First-principles data

crystal & symmetry & theory & result \\
\hline
Mg7Al10 & R-3m & r2SCAN & electrons per atom (filled shells, Al 3p) 2.7; band centre from the Fermi level (filled shells, Al 3p) -3.54 eV \\
KRh(SeO$_4$)$_2$ & #148 & r2SCAN & electrons per atom (filled shells, O 2p) 4.8; band centre from the valence band top (filled shells, O 2p) -3.72 eV \\
Fe$_5$Nb(PO$_4$)$_6$ & #1 & r2SCAN+U & electrons per atom (filled shells, Fe 3d) 5.8; band centre from the valence band top (filled shells, Fe 3d) -5.41 eV; electrons per atom (filled shells, Nb 4d) 2.5; band centre from the valence band top (filled shells, Nb 4d) -6.17 eV; electrons per atom (filled shells, P 3p) 1.0; band centre from the valence band top (filled shells, P 3p) -6.39 eV \\
In$_4$Ga$_4$Sn & #139 & r2SCAN & electrons per atom (filled shells, In 5s) 1.2; band centre from the Fermi level (filled shells, In 5s) -4.67 eV; electrons per atom (filled shells, In 5p) 1.7; band centre from the Fermi level (filled shells, In 5p) -4.06 eV; electrons per atom (filled shells, Ga 4s) 1.3; band centre from the Fermi level (filled shells, Ga 4s) -5.10 eV \\
Yb$_4$Os$_6$O$_{19}$ & #197 & r2SCAN & electrons per atom (filled shells, Yb 5d) 0.9; band centre from the Fermi level (filled shells, Yb 5d) -4.83 eV; electrons per atom (filled shells, Yb 4f) 13.3; band centre from the Fermi level (filled shells, Yb 4f) -1.50 eV; electrons per atom (filled shells, Os 5d) 5.5; band centre from the Fermi level (filled shells, Os 5d) -4.85 eV \\
Li2Sr3Tl & P-3m1 & r2SCAN & electrons per atom (filled shells, Tl 6s) 1.7; band centre from the Fermi level (filled shells, Tl 6s) -6.36 eV; electrons per atom (filled shells, Tl 6p) 3.6; band centre from the Fermi level (filled shells, Tl 6p) -0.93 eV \\
CoTi(PO$_4$)$_2$ & #2 & r2SCAN+U & electrons per atom (filled shells, O 2p) 5.0; band centre from the valence band top (filled shells, O 2p) -3.65 eV \\
K4Ni(N3)6·2H2O & P-1 & r2SCAN & electrons per atom (filled shells, N 2p) 3.2; band centre from the valence band top (filled shells, N 2p) -4.74 eV; electrons per atom (filled shells, H 1s) 0.4; band centre from the valence band top (filled shells, H 1s) -8.53 eV \\
Pb$_8$O$_3$(B$_2$O$_5$)(BO$_3$)$_2$ & #41 & r2SCAN & electrons per atom (filled shells, Pb 6s) 1.8; band centre from the valence band top (filled shells, Pb 6s) -5.66 eV; electrons per atom (filled shells, Pb 6p) 1.1; band centre from the valence band top (filled shells, Pb 6p) -2.72 eV; electrons per atom (filled shells, B 2p) 1.1; band centre from the valence band top (filled shells, B 2p) -4.84 eV \\
Sr$_3$Ag$_3$Sn & #12 & r2SCAN & electrons per atom (filled shells, Ag 4d) 9.9; band centre from the Fermi level (filled shells, Ag 4d) -4.88 eV; electrons per atom (filled shells, Sn 5s) 1.7; band centre from the Fermi level (filled shells, Sn 5s) -7.13 eV; electrons per atom (filled shells, Sn 5p) 4.0; band centre from the Fermi level (filled shells, Sn 5p) -1.61 eV \\
BaCoRuP$_2$ & #119 & r2SCAN & electrons per atom (filled shells, P 3p) 3.9; band centre from the Fermi level (filled shells, P 3p) -4.47 eV \\
La$_3$NiPd & #11 & r2SCAN & electrons per atom (filled shells, La 5d) 2.2; band centre from the Fermi level (filled shells, La 5d) -1.59 eV; electrons per atom (filled shells, La 4f) 0.1; band centre from the Fermi level (filled shells, La 4f) -1.62 eV; electrons per atom (filled shells, Ni 3d) 8.9; band centre from the Fermi level (filled shells, Ni 3d) -1.92 eV \\